Compound & Space group & Method & Result \\
\hline
HfN (hafnium nitride) & P6$_3$/mmc & DFT (r2SCAN) & volume of the unit cell 93.04 Å³; number of formula units Z 4 \\
Zr$_4$HfC$_4$O & I4/mmm & DFT-PBEsol & volume of the unit cell 249.9 Å³; number of formula units Z 2; volume per atom 12.49 Å³ \\
Cu$_2$Lu & Fd$\bar{3}$m & SevenNet-l3i5 (machine-learned potential) & volume of the unit cell 394.5 Å³; number of atoms in the cell 24 \\
Al$_{10}$MgCa$_4$C$_{10}$ & P3m1 & DFT (r2SCAN) & volume of the unit cell (Z = 1) 316.0 Å³; volume per atom 12.64 Å³ \\